{"compound": "AuAsSe", "space_group": "P2₁/c", "method": "r²SCAN+rVV10", "average volume per atom [Å³/atom]": 23.9}
{"compound": "WZnPb₂O₆", "space_group": "R3", "method": "r²SCAN+rVV10", "average volume per atom [Å³/atom]": 12.8}